compound	symmetry	system	method	remark	optical extinction coefficient at a wavelength of 193 nm
MoCl3 (molybdenum(III) chloride)	Pm-3m, no. 221	at 1.5 GPa	SCAN	doubtful	1.300